Simulation summary

1. amorphous O₆₆.₆₇Si₁₆.₆₇Zr₁₆.₆₇, substitutional Fe impurity at the Si site (FeSi), mean across sites: HSE06 (remark: this method missed its lab check; a learned potential made the glass; only 2 of 6 sites gave a value) vertical level above valence band (charge 0 to +1) -0.20 eV, vertical level below conduction band (charge 0 to +1) 5.87 eV, vertical level above valence band (charge -3 to -2) 3.96 eV, vertical level below conduction band (charge -3 to -2) 1.54 eV
2. HfTi₂Te₆ (P3̄1m, No. 162): rVV10 lowest optical phonon at the zone centre (negative if imaginary) 64.70 cm⁻¹
3. Cu₂Ag₇ (C2/m, No. 12): r²SCAN mean Bader basin volume (Cu) 12.5 Å³, mean Bader basin volume (Ag) 17.0 Å³
4. YIr₂Ga₂ (I4/mmm, No. 139): r²SCAN interband ε2 (0.5 eV) 35, interband ε2 (0.75 eV) 19, interband ε2 (1 eV) 13, interband ε2 (1.25 eV) 16, interband ε2 (1.5 eV) 17, interband ε2 (2 eV) 19
5. C₈H₈Br₂O₆ (P2₁/c, No. 14): r2SCAN+rVV10 calculated least direct gap 2.92 eV
6. Au2O3 (Fdd2), self-trapped hole: r²SCAN (remark: no self-trapped carrier was found) trapping energy 0.00 eV
7. Y₂TaRu₅Si₂ (P4/mbm, No. 127): r²SCAN field gradient Vzz (Y) 9.46 ×10²¹ V/m², field gradient's asymmetry (Y) 0.59, field gradient Vzz (Ta) -3.11 ×10²¹ V/m², field gradient's asymmetry (Ta) 0.00, quadrupole coupling size (Ta) 238 MHz, highest NQR line (Ta) 51.1 MHz
8. CaAlSiH (P3m1, No. 156), absolute temperature 600 K: r²SCAN cubic forces at classical thermal displacements percent of harmonic 27, tunnelling percent of conductivity 5
9. Ca₂RhZrO₆ (P2₁/c, No. 14): r²SCAN Curie temperature 69 K, mean field temperature 87 K, Curie Weiss temperature 87 K, magnon bandwidth 77 meV, spin wave stiffness 244 meV Å², exchange stiffness 0.81 pJ/m
10. GdPd₂Ge₂ (I4/mmm, No. 139): r²SCAN reflectance (450 nm) 38 %, reflectance (550 nm) 46 %, reflectance (633 nm) 54 %, reflectance (650 nm) 56 %
11. ScYSe₃ (P2₁/m, No. 11): r²SCAN (remark: without LO-TO splitting) highest zone-center phonon frequency 292 cm-1
12. BiSbTe (Pnma, No. 62): r2SCAN+rVV10 elastic constant (C44) 17.9 GPa, elastic constant (C55) 16.4 GPa, elastic constant (C66) 30.8 GPa